Calculated properties

## orthorhombic La₂HfO₅ (space group Pnma, orthorhombic)
r2SCAN meta-GGA results
mean Bader charge (La): 2.17 e
mean Bader charge (Hf): 2.59 e
mean Bader charge (O): -1.38 e

## LaAg2CuF8 (space group P-1)
r2SCAN+U results
field gradient Vzz (Ag): 9.12 ×10²¹ V/m²
field gradient's asymmetry (Ag): 0.22
field gradient Vzz (La): 5.77 ×10²¹ V/m²
field gradient's asymmetry (La): 0.82
quadrupole coupling size (La): 28.8 MHz
highest NQR line (La): 5.72 MHz

## rhombohedral Sc₂Co₃Ni (space group R3̄m, rhombohedral)
r2SCAN + SOC results
orbital moments (spins along c, Sc): -0.004 μB
orbital moments (spins along c, Co): 0.061 μB
orbital moments (spins along a, Co): 0.058 μB

## double perovskite Ba₂YBiO₆
GW (G0W0 from r2SCAN) results
calculated band gap: 4.31 eV